First-principles data

r2SCAN+U+rVV10 shifted to the HSE06 gap gives MnInCl6 (space group C2) a refractive index at long wavelengths of 1.99, an electronic permittivity of 3.96, a refractive index at 589 nm of 2.07, a birefringence at long wavelengths of 0.153, a birefringence at 589 nm of 0.315 and an onset of direct absorption at 1 per μm of 1.63 eV.
r2SCAN shifted to the HSE06 gap predicts that Ga4Se3 (space group Pnnm, orthorhombic) has a refractive index at long wavelengths of 3.26, an electronic permittivity of 10.6, a refractive index at 589 nm of 3.83, a birefringence at long wavelengths of 0.250, a birefringence at 589 nm of 0.431 and an onset of direct absorption at 1 per μm of 1.29 eV.
r2SCAN shifted to the HSE06 gap gives La5O2NS4 (space group C2/m, monoclinic) a refractive index at long wavelengths of 2.39, an electronic permittivity of 5.72, a refractive index at 589 nm of 2.52, a birefringence at long wavelengths of 0.071, a birefringence at 589 nm of 0.090 and an onset of direct absorption at 1 per μm of 2.88 eV.
r2SCAN+rVV10 shifted to the HSE06 gap predicts that TlUH2Cl8 (space group P-1, triclinic) has a refractive index at long wavelengths of 1.77, an electronic permittivity of 3.12, a refractive index at 589 nm of 1.81, a birefringence at long wavelengths of 0.091, a birefringence at 589 nm of 0.100 and a Abbe number of 27.